Computed values

RbPaS3 (space group Pm-3m), interstitial S / r2SCAN+rVV10 with HSE06 band edges (remark: further charges may be stable) / transition level (0/2−) above Ev: 1.60 eV / transition level (0/2−) below Ec: 0.53 eV
CaZn3O4 (space group Cm), interstitial Ca / r2SCAN with HSE06 band edges (remark: further charges may be stable) / double donor level (2+/+) above Ev: 2.85 eV / double donor level (2+/+) below Ec: 0.17 eV / donor level (+/0) above Ev: 2.98 eV / donor level (+/0) below Ec: 0.04 eV
ZnInGeAs3 (space group Cm), C on As's site, site 2a at 0.51 0 0.23 / r2SCAN+rVV10 with HSE06 band edges / acceptor level (0/−) above Ev: 0.04 eV / acceptor level (0/−) below Ec: 0.26 eV
Zn2Sn2AsP3 (space group C2), vacant As site / r2SCAN with HSE06 band edges / donor level (+/0) above Ev: 0.59 eV / donor level (+/0) below Ec: 0.80 eV / acceptor level (0/−) above Ev: 0.89 eV / acceptor level (0/−) below Ec: 0.51 eV
CsOH·2H2O (space group Pca21), K atom occupying a Cs lattice site, Wyckoff position 4a (0.15, 0.4, 0.39) / DFT-HSE06 / donor level (+/0) above Ev: 1.06 eV / donor level (+/0) below Ec: 5.37 eV
BaMgAsF (space group P4/nmm), As on the F site / DFT-HSE06 / double donor level (2+/+) above Ev: 0.56 eV / double donor level (2+/+) below Ec: 1.64 eV / donor level (+/0) above Ev: 0.78 eV / donor level (+/0) below Ec: 1.42 eV / transition level (0/2−) above Ev: 2.07 eV / transition level (0/2−) below Ec: 0.13 eV
beta-germanium diselenide (space group P21/c), As atom occupying a Se lattice site, reduced coordinates (0.43, 0.17, 0.4), position 4e / r2SCAN+rVV10 with HSE06 band edges / donor level (+/0) above Ev: 0.80 eV / donor level (+/0) below Ec: 1.64 eV / acceptor level (0/−) above Ev: 1.32 eV / acceptor level (0/−) below Ec: 1.12 eV
yttrium sulfide (space group Pnma), Fe atom occupying an Y lattice site, 4c (0.01, 0.25, 0.19) / DFT-HSE06 / transition level (2+/0) above Ev: 0.24 eV / transition level (2+/0) below Ec: 1.21 eV / acceptor level (0/−) above Ev: 0.54 eV / acceptor level (0/−) below Ec: 0.92 eV
zinc-blende cadmium telluride, P–Na complex (P_Te–Na_Cd) / DFT-HSE06 (remark: the host may rearrange around Na_Cd–P_Te(+2); the host may rearrange around Na_Cd–P_Te(0); a lower state of Na_Cd–P_Te(0) may be missing) / transition level (2+/0) above Ev: 0.11 eV / transition level (2+/0) below Ec: 1.40 eV
RbZn4(BO3)3 (space group P2/c), F atom occupying an O lattice site, 4g (0.04, 0.25, 0.89) / r2SCAN with HSE06 band edges (remark: further charges may be stable) / transition level (+/−) above Ev: 3.84 eV / transition level (+/−) below Ec: 0.93 eV
wurtzite GaN (space group P63mc), In on Ga's site next to a vacancy of N / DFT-r2SCAN / triple donor level (3+/2+) above Ev: -0.54 eV / double donor level (2+/+) above Ev: -0.44 eV / donor level (+/0) above Ev: 2.38 eV
SrAlF5 (space group P21/c), S on F's site, site 4e at 0.22 0.61 0.85 / r2SCAN with HSE06 band edges (remark: further charges may be stable) / triple donor level (3+/2+) above Ev: 1.86 eV / triple donor level (3+/2+) below Ec: 7.96 eV / double donor level (2+/+) above Ev: 2.90 eV / double donor level (2+/+) below Ec: 6.92 eV / donor level (+/0) above Ev: 3.84 eV / donor level (+/0) below Ec: 5.97 eV
K2NiF4-type calcium orthogermanate (space group I4/mmm), interstitial O / r2SCAN with HSE06 band edges (remark: further charges may be stable) / donor level (+/0) above Ev: 0.81 eV / donor level (+/0) below Ec: 4.27 eV / transition level (0/2−) above Ev: 2.74 eV / transition level (0/2−) below Ec: 2.34 eV
orthorhombic Bi2Se3 (space group Pnma), V on Bi's site, site 4c at 0.34 0.25 0.96 / DFT-HSE06 / donor level (+/0) above Ev: 0.32 eV / donor level (+/0) below Ec: 1.21 eV / acceptor level (0/−) above Ev: 0.84 eV / acceptor level (0/−) below Ec: 0.69 eV
Lu2O2(O2) (space group C2/m), N atom occupying an O lattice site, Wyckoff site 4i, x = 0.4, y = 0, z = 0.55 / DFT-HSE06 / donor level (+/0) above Ev: 2.01 eV / donor level (+/0) below Ec: 3.92 eV / acceptor level (0/−) above Ev: 2.75 eV / acceptor level (0/−) below Ec: 3.18 eV
Sr3W2O9 (space group C2/c), vanadium atom occupying a W lattice site / r2SCAN with HSE06 band edges (remark: further charges may be stable) / triple donor level (3+/2+) above Ev: 0.66 eV / triple donor level (3+/2+) below Ec: 3.64 eV / double donor level (2+/+) above Ev: 0.96 eV / double donor level (2+/+) below Ec: 3.34 eV / transition level (+/−) above Ev: 1.19 eV / transition level (+/−) below Ec: 3.10 eV
CuInZrSe3 (space group Cmcm), In on the Cu site / DFT-HSE06 (remark: further charges may be stable) / double donor level (2+/+) above Ev: 0.79 eV / double donor level (2+/+) below Ec: 0.00 eV / donor level (+/0) above Ev: 0.79 eV / donor level (+/0) below Ec: 0.00 eV
melt-quenched amorphous SnO (atomic ratio Sn:O = 33.3:66.7), Br atom occupying an O site, averaged over sites / DFT-HSE06 (remark: this method failed its lab check; a learned potential made the glass; only 3 of 6 sites gave a value; often metastable; the carrier often lies away from the defect) / transition level (+/−) above Ev: 2.86 eV / transition level (+/−) below Ec: -0.57 eV
Ge2TeSe (space group Pm), Pr atom occupying a Ge lattice site, Wyckoff position 1a (0, 0, 0) / DFT-HSE06 (remark: further charges may be stable; 4f levels left out) / donor level (+/0) above Ev: 0.20 eV / donor level (+/0) below Ec: 0.00 eV
YGaS3 (space group Ama2), Mg atom occupying an Y lattice site / DD-RSH-CAM (remark: further charges may be stable) / transition level (+/−) above Ev: 0.93 eV / transition level (+/−) below Ec: 2.63 eV
La3ONS2 (space group C2/m), vacant S site, Wyckoff site 4i, x = 0.37, y = 0, z = 0.52 / DD-RSH-CAM (remark: further charges may be stable) / double donor level (2+/+) above Ev: 2.00 eV / double donor level (2+/+) below Ec: 1.41 eV / donor level (+/0) above Ev: 2.91 eV / donor level (+/0) below Ec: 0.50 eV
melt-quenched amorphous SiO (atomic ratio Si:O = 33.3:66.7), Ba atom occupying a Si site, averaged over sites / DFT-r2SCAN (remark: the same calculation in HSE06 failed its lab check; a learned potential made the glass) / acceptor level (0/−) above Ev: 2.81 eV / double acceptor level (−/2−) above Ev: 3.37 eV / transition level (0/2−) above Ev: 3.09 eV
melt-quenched amorphous HfSiNO (atomic ratio Hf:Si:N:O = 18.2:18.2:18.2:45.5), La atom occupying a Hf site, averaged over sites / DFT-r2SCAN (remark: the same calculation in HSE06 failed its lab check in oxides; a learned potential made the glass) / acceptor level (0/−) above Ev: 0.39 eV
Ge2SeS (space group P21/m), N atom occupying a Se lattice site / r2SCAN+rVV10 with HSE06 band edges / acceptor level (0/−) above Ev: 0.04 eV / acceptor level (0/−) below Ec: 1.51 eV
Ag2InGaS4 (space group I-4), F on S's site / r2SCAN with HSE06 band edges / transition level (+/−) above Ev: 1.46 eV / transition level (+/−) below Ec: 0.37 eV
orthorhombic-I zirconia, Sc atom occupying a Zr lattice site / DFT-HSE06 / transition level (+/−) above Ev: 1.14 eV / transition level (+/−) below Ec: 4.24 eV
WMoS4 (space group Amm2), Pm atom occupying a W lattice site / DFT-HSE06 (remark: further charges may be stable; 4f levels left out) / acceptor level (0/−) above Ev: 0.10 eV / acceptor level (0/−) below Ec: 1.43 eV
scandium(III) selenide (space group C2/m), Hf atom occupying a Sc lattice site, 4g (0, 0.33, 0) / DFT-HSE06 / donor level (+/0) above Ev: 1.39 eV / donor level (+/0) below Ec: 0.01 eV
beta-Si3N4 (space group P63/m), Hf on Si's site next to Si on N's site / PBE0 (remark: Hf_Si–Si_N(+4) may not be converged; Hf_Si–Si_N(+3) may not be converged) / transition level (4+/3+) above Ev: 0.86 eV
octachloronaphthalene (space group P21/c), H at an interstitial site / DFT-HSE06 / donor level (+/0) above Ev: 0.19 eV / donor level (+/0) below Ec: 2.73 eV / acceptor level (0/−) above Ev: 1.67 eV / acceptor level (0/−) below Ec: 1.25 eV
Al6Ge5 (space group R-3c), N atom occupying a Ge lattice site, 12c (0, 0, 0.14) / r2SCAN with HSE06 band edges (remark: further charges may be stable) / donor level (+/0) above Ev: 0.44 eV / donor level (+/0) below Ec: 0.39 eV / transition level (0/2−) above Ev: 0.53 eV / transition level (0/2−) below Ec: 0.30 eV / triple acceptor level (2−/3−) above Ev: 0.66 eV / triple acceptor level (2−/3−) below Ec: 0.16 eV
HgGa4P4Se (space group R3m), Ga on the Hg site / r2SCAN with HSE06 band edges / donor level (+/0) above Ev: 1.62 eV / donor level (+/0) below Ec: 0.01 eV / acceptor level (0/−) above Ev: 1.63 eV / acceptor level (0/−) below Ec: 0.01 eV